DFT results

Compound & Symmetry & Method & Result \\
\hline
olivine Mn$_2$GeS$_4$ & - & r2SCAN & unit-cell volume (Z = 4) 566.7 Å³ \\
CaMnTi8(PO4)12 & R-3 & r²SCAN+U & unit-cell volume (hexagonal axes, Z = 3) 2694 Å³; volume per atom 12.83 Å³ \\
MoP & F-43m & PBE & volume of the unit cell 159.0 Å³; number of formula units Z 4; volume per atom 19.88 Å³ \\
Fe3NiN & Pm-3m & SevenNet-l3i5 (machine-learned potential) & cell volume V 53.72 Å³; number of atoms in the cell 5 \\
Cs$_2$YbMgAs$_2$ & P-4m2 & r²SCAN+rVV10 & conventional cell volume (Z = 1) 196.3 Å³; volume per atom 32.71 Å³ \\
Au$_3$Cu$_5$ & Cmmm & PBEsol & unit cell volume (Z = 2) 220.1 Å³ \\
In$_3$GaN$_4$ & P-4m2 & MACE-MPA-0 (machine-learned potential) & cell volume V 119.6 Å³; number of formula units Z 1; volume per atom 14.94 Å³ \\
TaW$_2$ & Fmmm & PET-OMat-S (machine-learned potential) & unit cell volume (12 atoms) 201.1 Å³ \\
Hf6Rh5Zn & Immm & r2SCAN & unit cell volume 417.4 Å³; number of atoms in the cell 24; volume per atom 17.39 Å³ \\
GaPO4 & I-4 & PBE & volume of the unit cell (12 atoms) 187.3 Å³ \\
MgCrPt$_6$ & P4/mmm & r2SCAN & unit cell volume 119.8 Å³; number of formula units Z 1; volume per atom 14.98 Å³ \\
TiMo & C2/m & EAM (force field) & unit cell volume 197.6 Å³; number of formula units Z 6 \\